First-principles data

Within PET-OMAD-S (machine-learned potential), BaMg6Ag3Au in P-6m2 is found to have a volume of the unit cell (11 atoms) of 241.8 Å³.
Zr4GeSb7 in Pm was studied in PET-MAD-S 1.6 (machine-learned potential), where its unit cell volume equals 282.8 Å³ and its number of formula units Z equals 1.
scheelite LuNbO₄ was studied in PBEsol, where its unit cell volume (24 atoms) equals 280.9 Å³ and its volume per atom equals 11.71 Å³.
Within HISS, ordered In₀.₅Al₀.₅As₀.₇₅Sb₀.₂₅ in R3m, No. 160 is found to have a conventional cell volume (hexagonal axes) of 639.8 Å³, a number of atoms in the cell of 24 and a volume per atom of 26.66 Å³.
Al10 Co4 Ir1 Ni3 Pt2 in Cm, No. 8 was studied in MACE-MPA-0 (machine-learned potential), where its cell volume V (Z = 2) equals 503.6 Å³.
Within r2SCAN, Tl3TaSe4 in I-43m is found to have a volume of the unit cell (16 atoms) of 507.7 Å³.
Within r2SCAN, Ag1 Cu1 S4 Si1 Zn1 in I4̄, No. 82 is found to have a unit cell volume (Z = 2) of 308.7 Å³ and a volume per atom of 19.29 Å³.
Be2TeSe in R3m was studied in r2SCAN, where its cell volume (hexagonal axes) equals 238.9 Å³, its number of formula units Z equals 3 and its volume per atom equals 19.91 Å³.
Within r2SCAN, Bi1 Mg1 Ni2 in Fm3̄m, No. 225 is found to have a cell volume V (Z = 4) of 249.4 Å³ and a volume per atom of 15.59 Å³.
Within PBEsol, Ag4 Al1 Ga3 S8 in C2, No. 5 (remark: doubtful: it relaxed to a cell whose proportions differ from the given one's by over 8%) is found to have a cell volume of 667.5 Å³ and a number of formula units Z of 2.
Within r2SCAN+rVV10, NH4Sm(C2O4)(SO4)·H2O in P21/c is found to have a unit cell volume (Z = 4) of 770.4 Å³ and a volume per atom of 9.630 Å³.
Within r2SCAN, Ag3 La3 Mg2 in P6₃/mcm, No. 193 is found to have a unit cell volume (Z = 2) of 425.0 Å³.
Ca1 Fe1 La1 O6 V1 in P1, No. 1 was studied in r2SCAN+U, where its cell volume equals 345.9 Å³ and its number of formula units Z equals 3.
Pb2CGe in R3m was studied in PBE+D3, where its conventional cell volume (hexagonal axes) equals 265.1 Å³ and its number of atoms in the cell equals 12.
Within r2SCAN, M-LiTa₃O₈ is found to have a conventional cell volume (48 atoms) of 550.1 Å³ and a volume per atom of 11.46 Å³.
Within PBEsol, O6 Pb1 Sn2 Sr1 in P4/mmm, No. 123 is found to have a unit cell volume of 134.8 Å³ and a number of atoms in the cell of 10.
HfMo2 in Fd-3m was studied in RPBE, where its unit cell volume equals 442.9 Å³ and its number of formula units Z equals 8.
Ba1 Cl6 Cs1 Ga1 in P312, No. 149 was studied in MS-B86bl, where its cell volume (9 atoms) equals 363.4 Å³ and its volume per atom equals 40.38 Å³.
Within PBEsol, F6 Hg1 Zr1 in R3̄, No. 148 is found to have a cell volume V (hexagonal axes) of 451.1 Å³, a number of atoms in the cell of 24 and a volume per atom of 18.80 Å³.
Within HSE06, CaSeO4 in I41/a is found to have a volume of the conventional unit cell (Z = 4) of 300.0 Å³ and a volume per atom of 12.50 Å³.
Within rev-vdW-DF2, Ge3 Ta5 in I4/mcm, No. 140 is found to have a unit cell volume (Z = 4) of 529.3 Å³.
Within BEEF-vdW, As1 C2 Lu4 Sn1 in P6̄m2, No. 187 is found to have a conventional cell volume (8 atoms) of 160.2 Å³.
Within r2SCAN+rVV10, Cs1 Nd1 S2 in R3̄m, No. 166 is found to have a unit cell volume (hexagonal axes) of 370.3 Å³ and a number of formula units Z of 3.
Ni1 Si2 Zr2 in Immm, No. 71 was studied in PBEsol, where its volume of the conventional unit cell (10 atoms) equals 156.5 Å³ and its volume per atom equals 15.65 Å³.
Within PBE, Ta3Nb3C4P2 in R32 is found to have a unit-cell volume (hexagonal axes) of 551.6 Å³ and a number of atoms in the cell of 36.
B2 Co3 Zr1 in P6/mmm, No. 191 was studied in PBEsol, where its unit cell volume (6 atoms) equals 60.14 Å³ and its volume per atom equals 10.02 Å³.
Bi1 Ca2 Nb1 O6 in Amm2, No. 38 was studied in r2SCAN+rVV10, where its cell volume V (Z = 2) equals 412.4 Å³.
Within PBEsol, ReSTe in F-43m is found to have a cell volume (48 atoms) of 1009 Å³ and a volume per atom of 21.03 Å³.
K2 P3 Pb1 in R3̄m, No. 166 was studied in PET-OMat-S (machine-learned potential), where its cell volume (hexagonal axes) equals 440.6 Å³ and its number of formula units Z equals 3.
Within PET-OMAD-S (machine-learned potential), magnesite (MgCO3) in R-3c is found to have a unit cell volume (hexagonal axes) of 279.2 Å³, a number of formula units Z of 6 and a volume per atom of 9.307 Å³.
wurtzite SiGe was studied in MACE-MPA-0 (machine-learned potential), where its unit cell volume equals 87.48 Å³ and its number of formula units Z equals 2.
GeSi11 in Pmm2 was studied in SevenNet-0 (machine-learned potential), where its unit-cell volume equals 247.6 Å³, its number of formula units Z equals 1 and its volume per atom equals 20.63 Å³.